DFT results

compound; symmetry; system; functional; calculated direct band gap [eV]; measured
ZnMg2O3; P4/nmm, #129; [100] axis strained uniaxially by +3%; PBEsol+D3(BJ); 3.058; -
AuLaO2; R-3m, #166; under 4 GPa; GGA-PBEsol; 2.413; -
AlGaAg2Se4; I-42m, #121; -; PBE0+SOC; 1.874; -
Rb2SCl6; Fm-3m; +1% uniaxial strain along [111]; HSE; 3.088; -
PbSn2SiO8; Cmmm, #65; using the Sn2GeSiO8 cell parameters; TASK; 2.757; -
Al2MgTe4; P-42m, #111; -; HSE; 2.344; -
RuS2; Pnnm; -; PBE0; 3.009; RuS2 (Pa-3): smallest direct gap = 1.85 eV
AlGa5P2As4; Pmm2, #25; [010], [001] shear strain component = +5.4%; LDA+SOC; 0.656; -
A-lanthanum oxide; -; [11-20], [1-100] shear strain component = +1.8%; WC; 3.910; La2O3 (C-form, Ia-3): optical gap = 5.6 eV (film, onset of strong absorption, UV absorption edge)
half-Heusler FeTaSb; F-43m, #216; +1.6% isotropic strain within the (111) plane; LDA; 1.550; -
LiNa2Se3; Cm, #8; -; AK13; 2.093; -
SrBa2O3; Immm, #71; -; PBEsol+D3(BJ); 1.958; -